Zn3Ga2Te4 (Pmm2) / r²SCAN+rVV10 / calculated Kane energy at the minimum direct band gap: 0.76 eV
BeSnP2 (I-42d) / r2SCAN / calculated Kane energy at the minimum direct band gap: 0.00 eV
Na₄CuO₃ (Cc) / r²SCAN+U / calculated Kane energy at the minimum direct band gap: 0.09 eV / calculated energy of the absorption threshold above the fundamental gap: 0.07 eV / Δn(589 nm): 0.565 / real refractive index (589 nm): 2.12